First-principles data

With BLYP, we obtain for tetragonal CeC2 [I4/mmm] a volume of the unit cell of 97.02 Å³ and a number of atoms in the cell of 6.
With r2SCAN, we obtain for Ru$_2$BaGe$_2$ [Fddd, no. 70] a volume of the unit cell of 864.6 Å³, a number of formula units Z of 8 and a volume per atom of 21.61 Å³.
With r²SCANh, we obtain for NaLa2SbO6 [R-3] a volume of the unit cell (hexagonal axes, Z = 3) of 409.8 Å³.
With PBEsol, we obtain for Ni$_2$BaSb$_2$ [I4/mmm, no. 139] a volume of the unit cell of 219.4 Å³ and a number of atoms in the cell of 10.
With r2SCAN, we obtain for GaAl$_3$P$_3$Bi [R3m, no. 160] a volume of the unit cell (hexagonal axes) of 551.0 Å³ and a number of atoms in the cell of 24.
Calculations on GaIn$_2$N$_3$ [I$\bar{4}$m2, no. 119] with PBEsol yield a volume of the unit cell (12 atoms) of 168.2 Å³ and a volume per atom of 14.02 Å³.
Calculations on PtSnS [Pca21] with HSE06 yield a volume of the unit cell (12 atoms) of 230.3 Å³.
Calculations on LuZrPd2Sb2 [P-3m1] with PBEsol yield a volume of the unit cell (6 atoms) of 119.1 Å³ and a volume per atom of 19.85 Å³.
Calculations on Hf3Co [Pm-3n] with MACE-MPA-0 (machine-learned potential) yield a volume of the unit cell (Z = 2) of 153.3 Å³.
Calculations on Mn2CoSn3 [Cmmm] with r2SCAN yield a volume of the unit cell (12 atoms) of 231.1 Å³.
Calculations on GaInSc$_4$N$_6$ [C2/m, no. 12] with PET-OMat-S (machine-learned potential) yield a volume of the unit cell (24 atoms) of 276.6 Å³.
Calculations on Zr$_3$Sc$_8$Na$_3$S$_{16}$ [R3m, no. 160] with PBEsol yield a volume of the unit cell (hexagonal axes, 90 atoms) of 1753 Å³ and a volume per atom of 19.48 Å³.
With r²SCAN+rVV10, we obtain for CaTiSiO5 [C2/c] a volume of the unit cell (Z = 4) of 364.5 Å³.
Calculations on Al$_5$In$_2$N$_4$As$_3$ [R3m, no. 160] with GAM yield a volume of the unit cell (hexagonal axes, Z = 3) of 708.6 Å³.
Calculations on ordered In$_{0.4}$Ga$_{0.4}$Al$_{0.2}$P [Cm, no. 8] with PET-OMat-S (machine-learned potential) yield a volume of the unit cell (20 atoms) of 458.2 Å³ and a volume per atom of 22.91 Å³.
Calculations on ringwoodite (Mg$_2$SiO$_4$) with rigid-ion Morse (force field) yield a volume of the unit cell of 542.0 Å³ and a number of formula units Z of 8.